Computed values

compound; symmetry; case; method; result; experiment
Ga₂SiO₅; P-1; -; a learned potential, harmonic, on a structure that the potential relaxed and DFT didn't; "upper edge divided by lower edge of the lowest-frequency gap in the phonon spectrum computed with a machine-learning force field (1 without a gap) 1.27; zero-point energy from a machine-learned potential 87.2 meV atom⁻¹; vibrational entropy at 298 K from a machine-learning potential 112.8 J/(mol K)"; -
Te₄O₁₁F₂; C2; -; a learned potential, harmonic, on a structure that the potential relaxed and DFT didn't; "upper edge divided by lower edge of the lowest-frequency gap in the phonon spectrum computed with a machine-learning force field (1 without a gap) 1.14; zero-point energy from a machine-learned potential 80.4 meV atom⁻¹; vibrational entropy at 298 K from a machine-learning potential 260 J/(mol K)"; -
CsON₃H₂; Pnma; -; a learned potential, harmonic, on a structure that the potential relaxed and DFT didn't; "upper edge divided by lower edge of the lowest-frequency gap in the phonon spectrum computed with a machine-learning force field (1 without a gap) 1.25; zero-point energy from a machine-learned potential 148.0 meV atom⁻¹; vibrational entropy at 298 K from a machine-learning potential 180.6 J/(mol K)"; -
GdPdAs; R3m; -; PET-OMat, harmonic, on a structure that the potential relaxed and DFT didn't; "upper edge divided by lower edge of the lowest-frequency gap in the phonon spectrum computed with a machine-learning force field (1 without a gap) 1.1; zero-point energy from a machine-learned potential 21.6 meV atom⁻¹; vibrational entropy at 298 K from a machine-learning potential 127.8 J/(mol K)"; -
YPd₅Be₂; I4/mmm; element: Be; a learned potential, harmonic, on a structure that the potential relaxed and DFT didn't; "upper edge divided by lower edge of the lowest-frequency gap in the phonon spectrum computed with a machine-learning force field (1 without a gap) 1.62; zero-point energy from a machine-learned potential 37.3 meV atom⁻¹; vibrational entropy at 298 K from a machine-learning potential 244.0 J/(mol K); Be phonon band center (MLIP) 369 cm⁻¹; √⟨u²⟩ per Cartesian direction for Be at T = 298 K (machine-learned force field) 0.098 angstrom"; -
Rb₂Ag₂ZrS₄; C222; element: Rb; a learned potential, harmonic, on a structure that the potential relaxed and DFT didn't; "upper edge divided by lower edge of the lowest-frequency gap in the phonon spectrum computed with a machine-learning force field (1 without a gap) 1.07; zero-point energy from a machine-learned potential 29.1 meV atom⁻¹; vibrational entropy at 298 K from a machine-learning potential 358.2 J/(mol K); Rb phonon band center (MLIP) 64 cm⁻¹; √⟨u²⟩ per Cartesian direction for Rb at T = 298 K (machine-learned force field) 0.175 angstrom"; -
Nb₂Sn; Pnma; element: Sn; a learned potential, harmonic, on a structure that the potential relaxed and DFT didn't; "upper edge divided by lower edge of the lowest-frequency gap in the phonon spectrum computed with a machine-learning force field (1 without a gap) 1; zero-point energy from a machine-learned potential 31.1 meV atom⁻¹; vibrational entropy at 298 K from a machine-learning potential 96.6 J/(mol K); Sn phonon band center (MLIP) 152 cm⁻¹; √⟨u²⟩ per Cartesian direction for Sn at T = 298 K (machine-learned force field) 0.064 angstrom"; -
NaLuO₂; C2/m; -; a learned potential, harmonic, on a structure that the potential relaxed and DFT didn't; "upper edge divided by lower edge of the lowest-frequency gap in the phonon spectrum computed with a machine-learning force field (1 without a gap) 1.03; zero-point energy from a machine-learned potential 54.5 meV atom⁻¹; vibrational entropy at 298 K from a machine-learning potential 89.2 J/(mol K)"; -
Y₂SeS₂; Fddd; -; a learned potential, harmonic, on a structure that the potential relaxed and DFT didn't; "upper edge divided by lower edge of the lowest-frequency gap in the phonon spectrum computed with a machine-learning force field (1 without a gap) 1; zero-point energy from a machine-learned potential 34.2 meV atom⁻¹; vibrational entropy at 298 K from a machine-learning potential 157.5 J/(mol K)"; -
beta-palladium monohydride (PdH); -; -; a learned potential, harmonic, on a structure that the potential relaxed and DFT didn't; "upper edge divided by lower edge of the lowest-frequency gap in the phonon spectrum computed with a machine-learning force field (1 without a gap) 1; zero-point energy from a machine-learned potential 44.8 meV atom⁻¹; vibrational entropy at 298 K from a machine-learning potential 55.4 J/(mol K)"; -
Y₂SnSe₅; Pbam; -; PET-MAD, harmonic (on a structure that the potential relaxed and DFT didn't); "upper edge divided by lower edge of the lowest-frequency gap in the phonon spectrum computed with a machine-learning force field (1 without a gap) 1; zero-point energy from a machine-learned potential 24.7 meV atom⁻¹; vibrational entropy at 298 K from a machine-learning potential 306.4 J/(mol K); lattice specific heat Cv at 298 K (harmonic phonons, ML potential) 192.0 J/(mol K)"; -
Ti₃Ta₂Mo₂Zn; P4/mmm; -; PET-MAD, harmonic, on a structure that the potential relaxed and DFT didn't; "upper edge divided by lower edge of the lowest-frequency gap in the phonon spectrum computed with a machine-learning force field (1 without a gap) 1; zero-point energy from a machine-learned potential 31.3 meV atom⁻¹; vibrational entropy at 298 K from a machine-learning potential 260.8 J/(mol K)"; -
Ce₄U₃O₁₂; P-3m1; -; PET-OMat, harmonic, on a structure that the potential relaxed and DFT didn't; "upper edge divided by lower edge of the lowest-frequency gap in the phonon spectrum computed with a machine-learning force field (1 without a gap) 1; zero-point energy from a machine-learned potential 46.3 meV atom⁻¹; vibrational entropy at 298 K from a machine-learning potential 496 J/(mol K)"; -
KTaTe₂; R3m; element: Te; a learned potential, harmonic, on a structure that the potential relaxed and DFT didn't; "upper edge divided by lower edge of the lowest-frequency gap in the phonon spectrum computed with a machine-learning force field (1 without a gap) 1; zero-point energy from a machine-learned potential 24.8 meV atom⁻¹; vibrational entropy at 298 K from a machine-learning potential 153.6 J/(mol K); Te phonon band center (MLIP) 134 cm⁻¹; √⟨u²⟩ per Cartesian direction for Te at T = 298 K (machine-learned force field) 0.081 angstrom"; -
cupric selenide (CuSe); Pa-3; element: Cu; PET-MAD, harmonic (on a structure that the potential relaxed and DFT didn't); "upper edge divided by lower edge of the lowest-frequency gap in the phonon spectrum computed with a machine-learning force field (1 without a gap) 1; zero-point energy from a machine-learned potential 25.4 meV atom⁻¹; vibrational entropy at 298 K from a machine-learning potential 79.4 J/(mol K); lattice specific heat Cv at 298 K (harmonic phonons, ML potential) 47.8 J/(mol K); Cu phonon band center (MLIP) 125 cm⁻¹; √⟨u²⟩ per Cartesian direction for Cu at T = 298 K (machine-learned force field) 0.150 angstrom"; CuSe (α, P63/mmc): standard entropy = 66.3 J/(mol K) (298 K), heat capacity = 50.3 J/(mol K) (298 K)
Y₁₃Rh₄Sb₉Te₄; R3; -; a learned potential, harmonic, on a structure that the potential relaxed and DFT didn't; "upper edge divided by lower edge of the lowest-frequency gap in the phonon spectrum computed with a machine-learning force field (1 without a gap) 1; zero-point energy from a machine-learned potential 23.9 meV atom⁻¹; vibrational entropy at 298 K from a machine-learning potential 1173 J/(mol K)"; -
Ti3Ga4; I4/mmm; -; PET-MAD, harmonic (on a structure that the potential relaxed and DFT didn't); "upper edge divided by lower edge of the lowest-frequency gap in the phonon spectrum computed with a machine-learning force field (1 without a gap) 1; zero-point energy from a machine-learned potential 33.5 meV atom⁻¹; vibrational entropy at 298 K from a machine-learning potential 224.0 J/(mol K); lattice specific heat Cv at 298 K (harmonic phonons, ML potential) 162.4 J/(mol K)"; -
Rb₂ZrAs₂; Ibam; -; a learned potential, harmonic, on a structure that the potential relaxed and DFT didn't; "upper edge divided by lower edge of the lowest-frequency gap in the phonon spectrum computed with a machine-learning force field (1 without a gap) 1.27; zero-point energy from a machine-learned potential 21.3 meV atom⁻¹; vibrational entropy at 298 K from a machine-learning potential 227.5 J/(mol K)"; -
GdRuH₃; Pm-3m; element: H; a learned potential, harmonic, on a structure that the potential relaxed and DFT didn't; "upper edge divided by lower edge of the lowest-frequency gap in the phonon spectrum computed with a machine-learning force field (1 without a gap) 2.61; zero-point energy from a machine-learned potential 109.0 meV atom⁻¹; vibrational entropy at 298 K from a machine-learning potential 94.5 J/(mol K); H phonon band center (MLIP) 901 cm⁻¹; √⟨u²⟩ per Cartesian direction for H at T = 298 K (machine-learned force field) 0.165 angstrom"; -
platinic oxide (PtO2); Pa-3; -; a learned potential, harmonic, on a structure that the potential relaxed and DFT didn't; "upper edge divided by lower edge of the lowest-frequency gap in the phonon spectrum computed with a machine-learning force field (1 without a gap) 1.71; zero-point energy from a machine-learned potential 81.2 meV atom⁻¹; vibrational entropy at 298 K from a machine-learning potential 49.2 J/(mol K)"; -
Th₂RuN₃; Immm; element: N; PET-MAD, harmonic, on a structure that the potential relaxed and DFT didn't; "upper edge divided by lower edge of the lowest-frequency gap in the phonon spectrum computed with a machine-learning force field (1 without a gap) 1.03; zero-point energy from a machine-learned potential 51.1 meV atom⁻¹; vibrational entropy at 298 K from a machine-learning potential 159.6 J/(mol K); N phonon band center (MLIP) 417 cm⁻¹; MLIP-predicted mean force constant ⟨k⟩ of N atoms 166 N/m; √⟨u²⟩ per Cartesian direction for N at T = 0 K (machine-learned force field) 0.0579 angstrom"; -
Ba7Fe2O10; I4/mmm; -; PET-OMat, harmonic, on a structure that the potential relaxed and DFT didn't; "upper edge divided by lower edge of the lowest-frequency gap in the phonon spectrum computed with a machine-learning force field (1 without a gap) 1.14; zero-point energy from a machine-learned potential 38.7 meV atom⁻¹; vibrational entropy at 298 K from a machine-learning potential 597 J/(mol K)"; -
Bi4Re2O13; Pc; -; a learned potential, harmonic, on a structure that the potential relaxed and DFT didn't; "upper edge divided by lower edge of the lowest-frequency gap in the phonon spectrum computed with a machine-learning force field (1 without a gap) 1.05; zero-point energy from a machine-learned potential 61.9 meV atom⁻¹; vibrational entropy at 298 K from a machine-learning potential 532 J/(mol K)"; -
dipotassium nickel tetrafluoride (K2NiF4); I4/mmm; element: Ni; PET-OMat, harmonic (on a structure that the potential relaxed and DFT didn't); "upper edge divided by lower edge of the lowest-frequency gap in the phonon spectrum computed with a machine-learning force field (1 without a gap) 1; zero-point energy from a machine-learned potential 37.6 meV atom⁻¹; vibrational entropy at 298 K from a machine-learning potential 211.4 J/(mol K); lattice specific heat Cv at 298 K (harmonic phonons, ML potential) 158.9 J/(mol K); Ni phonon band center (MLIP) 224 cm⁻¹; √⟨u²⟩ per Cartesian direction for Ni at T = 298 K (machine-learned force field) 0.084 angstrom"; -
CaSc₅Al₄; P4/mmm; element: Ca; PET-MAD, harmonic (on a structure that the potential relaxed and DFT didn't); "upper edge divided by lower edge of the lowest-frequency gap in the phonon spectrum computed with a machine-learning force field (1 without a gap) 1.1; zero-point energy from a machine-learned potential 36.3 meV atom⁻¹; vibrational entropy at 298 K from a machine-learning potential 298 J/(mol K); lattice specific heat Cv at 298 K (harmonic phonons, ML potential) 230 J/(mol K); Ca phonon band center (MLIP) 142 cm⁻¹; √⟨u²⟩ per Cartesian direction for Ca at T = 298 K (machine-learned force field) 0.115 angstrom"; -
Cs2AgPdBr5; P4/mmm; element: Cs; PET-OMAD, harmonic (on a structure that the potential relaxed and DFT didn't); "upper edge divided by lower edge of the lowest-frequency gap in the phonon spectrum computed with a machine-learning force field (1 without a gap) 1.11; zero-point energy from a machine-learned potential 15.7 meV atom⁻¹; vibrational entropy at 298 K from a machine-learning potential 478.8 J/(mol K); lattice specific heat Cv at 298 K (harmonic phonons, ML potential) 219.6 J/(mol K); Cs phonon band center (MLIP) 47 cm⁻¹; √⟨u²⟩ per Cartesian direction for Cs at T = 298 K (machine-learned force field) 0.188 angstrom"; -
NaLiV₂O₆; C2; -; PET-MAD, harmonic (on a structure that the potential relaxed and DFT didn't); "upper edge divided by lower edge of the lowest-frequency gap in the phonon spectrum computed with a machine-learning force field (1 without a gap) 1.1; zero-point energy from a machine-learned potential 69.9 meV atom⁻¹; vibrational entropy at 298 K from a machine-learning potential 214 J/(mol K); lattice specific heat Cv at 298 K (harmonic phonons, ML potential) 187 J/(mol K)"; -
NaCuTe; P6₃/mmc; element: Na; PET-MAD, harmonic (on a structure that the potential relaxed and DFT didn't); "upper edge divided by lower edge of the lowest-frequency gap in the phonon spectrum computed with a machine-learning force field (1 without a gap) 1; zero-point energy from a machine-learned potential 21.5 meV atom⁻¹; vibrational entropy at 298 K from a machine-learning potential 128.7 J/(mol K); lattice specific heat Cv at 298 K (harmonic phonons, ML potential) 72.6 J/(mol K); Na phonon band center (MLIP) 127 cm⁻¹; √⟨u²⟩ per Cartesian direction for Na at T = 298 K (machine-learned force field) 0.161 angstrom"; -
Li₂TiWO₆; R3; -; a learned potential, harmonic, on a structure that the potential relaxed and DFT didn't; "upper edge divided by lower edge of the lowest-frequency gap in the phonon spectrum computed with a machine-learning force field (1 without a gap) 1.11; zero-point energy from a machine-learned potential 73.9 meV atom⁻¹; vibrational entropy at 298 K from a machine-learning potential 165 J/(mol K)"; -
GdIrSiH₂; P6₃/mmc; element: H; a learned potential, harmonic, on a structure that the potential relaxed and DFT didn't; "upper edge divided by lower edge of the lowest-frequency gap in the phonon spectrum computed with a machine-learning force field (1 without a gap) 1.12; zero-point energy from a machine-learned potential 102.2 meV atom⁻¹; vibrational entropy at 298 K from a machine-learning potential 107.0 J/(mol K); H phonon band center (MLIP) 1112 cm⁻¹; √⟨u²⟩ per Cartesian direction for H at T = 298 K (machine-learned force field) 0.141 angstrom"; -
Ir2AlGe2; P-3m1; element: Ge; a learned potential, harmonic, on a structure that the potential relaxed and DFT didn't; "upper edge divided by lower edge of the lowest-frequency gap in the phonon spectrum computed with a machine-learning force field (1 without a gap) 1.27; zero-point energy from a machine-learned potential 31.7 meV atom⁻¹; vibrational entropy at 298 K from a machine-learning potential 170.0 J/(mol K); Ge phonon band center (MLIP) 171 cm⁻¹; √⟨u²⟩ per Cartesian direction for Ge at T = 298 K (machine-learned force field) 0.081 angstrom"; -
Ta₃H₈; Pm-3m; element: H; PET-MAD, harmonic (on a structure that the potential relaxed and DFT didn't); "upper edge divided by lower edge of the lowest-frequency gap in the phonon spectrum computed with a machine-learning force field (1 without a gap) 4.67; zero-point energy from a machine-learned potential 182.2 meV atom⁻¹; vibrational entropy at 298 K from a machine-learning potential 119 J/(mol K); lattice specific heat Cv at 298 K (harmonic phonons, ML potential) 89 J/(mol K); H phonon band center (MLIP) 1295 cm⁻¹; √⟨u²⟩ per Cartesian direction for H at T = 298 K (machine-learned force field) 0.126 angstrom"; -